Simulation summary

With r²SCAN+U, we obtain for Rb2KMnO4 (Imm2) a convex hull distance ΔE_hull of 59 meV/atom and a crystallographic density Dx of 3.38 g cm⁻³.
Calculations on SrSnIrO6 (P-31c) with r²SCAN yield a convex hull distance ΔE_hull of 29 meV/atom, a crystal binding energy relative to isolated atoms of 4.93 eV atom⁻¹, a crystallographic density Dx of 6.29 g cm⁻³ and a formation energy per atom including spin-orbit coupling of -1.692 eV atom⁻¹.
Calculations on Ba3Rh2O9 (R-3c) with r²SCAN yield a formation energy per atom of -1.80 eV atom⁻¹.
With r²SCAN, we obtain for CaLaAl3O7 (Cmm2) a refractive index na (E ∥ a) of 1.753, a n (E ∥ b) of 1.791 and a refractive index for light polarized along the c axis of 1.767.
Calculations on BaGa2O4 (P63) with HSE06 yield a calculated energy band gap of 4.87 eV.
With r²SCAN, we obtain for the (010) surface of GaNbO4 (C2/m) (ending in GaNbO4 over GaNbO4) a displacement of surface gallium atoms away from the middle of the slab of -0.10 angstrom and a displacement of surface niobium atoms away from the middle of the slab of -0.07 angstrom.
With r²SCAN, we obtain for KZn4P3 (R-3m) a formation energy per atom of -0.41 eV atom⁻¹.
Calculations on Pr2Ni3Ge5 (Ibam) with r²SCAN yield a mean atoms-in-molecules (AIM) charge on Pr of 1.52 e, a mean atoms-in-molecules (AIM) charge on Ni of -0.41 e and a mean atoms-in-molecules (AIM) charge on Ge of -0.36 e.
Calculations on Cr on Cu's site in Y3CuSiS7 (P63) (in the growth that favours it most) with r²SCAN with HSE06 band edges (remark: further charges may be stable) yield a formation energy at the VBM for charge state +4 of -1.02 eV, a formation energy at the VBM for charge state +2 of -2.00 eV, a formation energy at the VBM for charge state +1 of -0.50 eV and a formation energy at the VBM for charge state 0 of 1.26 eV.
With PBEsol, we obtain for In2Al3N5 (R3m) (at 5 GPa) (remark: doubtful) a static k value of 10.2.
Calculations on LaIrSb (I41md) with r²SCAN+rVV10 yield a mean La Bader volume of 21.8 Å3, a mean Ir Bader volume of 27.0 Å3 and a mean Sb Bader volume of 26.0 Å3.
Calculations on La2Fe2GaGe2Si (P1) (double counting: fixed, bands: r2scan, kelvin: 600) with r²SCAN+DMFT at 600 K with a fixed double counting yield a percentage of magnetic-ion-derived states at the poorer edge of the DMFT gap Eg, reported as 0 if Eg is zero or set by a wide band of 0.00 %.
Calculations on Rb3Ti2Br9 (Cmc21) with HSE06 yield a calculated energy band gap of 2.24 eV.
Calculations on InGaSe2 (P4/mmm) with PET-OMat-S (machine-learned potential) yield a stiffness matrix element C44 of 23.04 GPa, a Poisson's ratio (Hill) of 0.356, a polycrystalline longitudinal sound velocity of 3.571 km s⁻¹, a polycrystalline shear wave velocity of 1.690 km s⁻¹ and an elastic Debye temperature θD of 196.5 K.
Calculations on BaZn2Si (P63/mmc) with PBEsol yield a density of electronic states g(E) within roughly 0.2 eV on either side of the Fermi level of 0.542 states/eV per atom, a G_VRH of 19.52 GPa, an aggregate Young's modulus Y (VRH) of 51.76 GPa, a ΔE relative to R3m of 18.61 meV/atom, a Poisson's ratio (Hill) of 0.326 and a polycrystalline longitudinal sound velocity of 3.727 km s⁻¹.
Calculations on a sheet of BSe (Fmm2) (1 layer) with PET-MAD-S 1.6+D3(BJ) (machine-learned potential) yield a cleaving energy of 0.33 J/m2.
Calculations on Sc2PdAl3 (P63/mmc) with r²SCAN yield a Fermi-level DOS projected onto Sc 3d orbitals (per eV per Sc atom) of 1.17, a Fermi-level DOS projected onto Pd 4d orbitals (per eV per Pd atom) of 0.27 and a Fermi-level DOS projected onto Al 3p orbitals (per eV per Al atom) of 0.21.
With r²SCAN, we obtain for Y3Au4Al2 (C2/m) an elastic stiffness C11 of 130 GPa, an elastic stiffness C12 of 88.7 GPa, an elastic stiffness C13 of 70.9 GPa, an elastic stiffness C22 of 184 GPa, an elastic stiffness C23 of 78.2 GPa and an elastic stiffness C33 of 142 GPa.
With r²SCAN, we obtain for Cu3Al (Pnma) a shortest Cu–Al bond length of 2.51 angstrom.
With r²SCAN, we obtain for Mo2RuB2 (Pnnm) a mean Mo Bader volume of 12.3 Å3, a mean Ru Bader volume of 14.9 Å3 and a mean B Bader volume of 7.7 Å3.
Calculations on Y2SbP (R-3m) with r²SCAN+rVV10 yield a wavelength at the reflectance minimum of 540 nm and a minimum reflectance of the dip of 33 %.
With r²SCAN, we obtain for a dilute Ca solute in Gd2BiO2 (I4/mmm) (remark: it replaces Gd; with a chemical potential of -2.88 eV for the replaced atom) a solution energy referenced to the solute's elemental chemical potential of -1.88 eV.
With r²SCAN, we obtain for CrCoP2 (P21/m) a Co quadrupolar coupling constant CQ (absolute value) of 11.9 MHz and a highest Co NQR frequency of 2.54 MHz.
With r²SCAN with HSE06 band edges, we obtain for a V(Sr) center in KSrF3 (Pmmn) (remark: By its imaginary polar vibration the perfect crystal would distort at 0 K, and these numbers are for the undistorted form) an unpaired-spin count for q = -1 of 1 and an unpaired-spin count for q = -2 of 0.00.